First-principles data

Sc$_{3}$BeC (Pm$\bar{3}$m)
functional: r²SCAN
net magnetic moment: 0.92 μB/formula unit

HfCrAl$_{6}$ (P4/mmm)
functional: r²SCAN
remark: other calculations of this phase find no net moment
total magnetic moment: 2.31 μB per formula unit